Computed values

Q: What does r²SCAN+U give for Mn3LuBa4O12 [R-3m]?
A: The magnetic polarization J is 0.085 T and the degree of spin polarisation at the Fermi energy is 95 %.

Task: estimate the r²SCAN result for BiY2O2 [I4/mmm] (at T = 300 K).
Answer: median phonon group velocity (heat-carrying modes, κ_max direction) 2.0 km s⁻¹ and median heat-carrier lifetime in the most thermally conductive direction 1.9 ps

Task: estimate the r²SCAN result for Sc2La2O5 [Imma] (remark: only rough, in a semimetal).
Answer: middle principal plasma frequency normalised by the highest 0.97

Q: What does r²SCAN+U give for NiBa3O5 [I4/mcm]?
A: The current spin polarization is -100 %.

Task: estimate the r²SCAN+rVV10 result for bilayer Mg2Al2Te5.
Answer: k_n 29.7 GPa/nm, shear stiffness per unit area 8.3 GPa/nm and van der Waals gap (nucleus to nucleus) 3.573 Å

Q: What does PBEsol with spin–orbit coupling give for Sr2Au3ZnGe4 [P-4m2]?
A: The unscreened plasma energy ħω_pl is 4.4 eV, the Fermi-surface rms of the electron group velocity is 0.65 ×10⁶ m/s, the ħω_ln is 9.1 meV, the Allen–Dynes root-mean-square phonon frequency ω_2 is 13 meV, the λ⟨ω²⟩ is 96 meV² and the phonon energy at which the cumulative electron-phonon coupling λ(ω) reaches half its total is 8.8 meV.

Task: estimate the r²SCAN result for Pd7Sc4Si2 [Pbam].
Answer: formation enthalpy -0.94 eV/atom

Q: What does r²SCAN give for SrMgFe2 [I4/mmm]?
A: The formation enthalpy is 0.72 eV/atom.